{"compound": "SrNi3Ge2", "space_group": "P63/mmc", "system": "(10-10) surface, ending in half a plane of SrNi over NiGe", "method": "r2SCAN", "tensile surface stress averaged over directions [N/m]": -0.3}